1. TiMo2Cr2 (space group Cmcm): r2SCAN meta-GGA net magnetization 0.14 T, spin polarization at the Fermi level -50 %
2. fluorite-type CoSi2 (space group Fm-3m), -2% uniaxial strain along [111]: CHGNet 0.3.0 (machine-learned potential) elastic strain energy 1.219 meV/atom, uniaxial stress (+ tensile, − compressive) -1.400 GPa
3. Sr4Zr4O11 (space group Amm2): DFT (PBEsol) E_f -3.23 eV atom⁻¹
4. Ba5Sr7Ca (space group C2/m): r2SCAN meta-GGA shortest Ba–Sr bond length 4.12 Å, d_NN(Sr–Sr) 4.18 Å, shortest Sr–Ca bond length 4.24 Å, d_NN(Ba–Ba) 4.27 Å
5. FePSe (space group Immm): HSE06 hybrid DFT calculated VBM–CBM gap 0.00 eV
6. B-niobium pentoxide, substitutional Si impurity at the Nb site: DD-RSH-CAM charge-state transition level (3+/-) referenced to the VBM 2.47 eV, charge-state transition level (3+/-) under the CBM 2.43 eV
7. Y3Ni3Ga8 (space group C2/m): r2SCAN meta-GGA shortest Ni–Ga bond length 2.38 Å, shortest Y–Ga bond length 2.93 Å
8. Y2Sc2AlN5 (space group Immm): r2SCAN meta-GGA E_f -1.78 eV atom⁻¹
9. Ca2Ga7Al (space group P-4m2): r2SCAN meta-GGA E_f -0.41 eV atom⁻¹
10. Rb5CrCl8 (space group Cmmm): r²SCAN+U+rVV10 N_v at 300 K 7e+20 cm^-3, separation of the two highest valence bands in the VBM spin channel 0.00 eV, energy separation between the spin-up and spin-down valence-band maxima 0.06 eV
11. lanthanum diselenide (space group P21/c), substitutional O impurity at the Se site, 4e site at (0.13, 0.74, 0.13), most favorable growth conditions for the defect: r²SCAN+rVV10 with HSE06 band edges defect formation energy at the valence band maximum (q = 0) 1.68 eV
12. Sr2IrPdIn4 (space group Amm2): r2SCAN meta-GGA unscreened plasma energy of the conduction electrons 4.02 eV, minimum unscreened plasma energy over polarizations 3.29 eV, lowest plasmon excitation energy 11.57 eV, localised surface plasmon Q factor (−ε_1/ε_2) for 633 nm light 0.24, percentage of solar radiation absorbed by an opaque slab 42 %, visible light transmittance of a 10 nm film 34 %
13. LiAgSr2Te2F2 (space group P-4m2): DFT (PBEsol) K_0 49 GPa
14. Sr2ZnWO6 (space group P21/c), La on Sr's site, in the growth that favours it most: r²SCAN with HSE06 band edges (remark: further charges may be stable; The perfect crystal gains by a distortion that a defect or a carrier set off in another calculation, so it is probably unstable at 0 K, and these numbers are for the undistorted form) defect formation energy at the valence band maximum (q = +1) -3.23 eV, defect formation energy at the valence band maximum (q = 0) 0.49 eV
15. HfMn11B (space group P1): r2SCAN meta-GGA net magnetization 0.23 T, spin polarization at the Fermi level 1 %
16. ZnGa2GeN4 (space group I-42m), vacant Ge site, μ_i fixed by the host's decomposition phases: r²SCAN with HSE06 band edges (remark: further charges may be stable) defect formation energy at the valence band maximum (q = -2) 12.15 eV, defect formation energy at the valence band maximum (q = -3) 15.14 eV, defect formation energy at the valence band maximum (q = -4) 18.54 eV
17. MgTe (space group P42/mnm), at 4 GPa: PET-OMat-S (machine-learned potential) mean phonon thermal conductivity κ_ph at a temperature of 300 K 8.392 W/mK, lattice thermal conductivity κ_⊥ (normal to c) at 300 K 8.397 W/mK, κ_L along the c axis at 300 K 8.381 W/mK, isotropic average of the lattice thermal conductivity tensor at 300 K in the absence of isotopic disorder 8.639 W/mK
18. Cs4Rb2Zn2O5 (space group Cm): r²SCAN shifted to the HSE06 gap principal refractive index at 589 nm (axis inclined 34° to c) 1.81, n_b(589 nm) 1.89, refractive index for 589 nm light polarised at an angle of 38° to the a-axis 1.90
19. Co2Ni3Ag (space group P4/mmm), under biaxial strain of +1.5% in the (001) plane: PBEsol+DMFT largest lasting magnetic moment of any d shell in the paramagnetic regime 1.364 μB, maximum equal-time d-shell moment 1.777 μB, QP mass enhancement 3.443
20. amorphous Ti65P18Al17: r2SCAN meta-GGA (remark: a learned potential made the glass; not converged) thermopower S at T = 300 K -0.1 μV/K
21. Sr2Nb5O9 (space group P4/mmm): r2SCAN meta-GGA shortest Nb–O bond length 1.94 Å, shortest Sr–O bond length 2.77 Å
22. Ba7Mn8V2O10F23 (space group Cmmm): r²SCAN+U magnetic moment 0.34 μB/atom
23. alpha-Gd2NCl3, (110) surface, top layer half a layer of Cl, then Cl, pattern: 2 of 2 that end so, from the bulk band edges: HSE06 hybrid DFT surface ionization potential (IP) 7.07 eV
24. V3OF5 (space group C2/m): r²SCAN+U root-mean-square displacement of V along one axis at 298 K 0.076 Å, root-mean-square displacement of O along one axis at 298 K 0.087 Å, root-mean-square displacement of F along one axis at 298 K 0.104 Å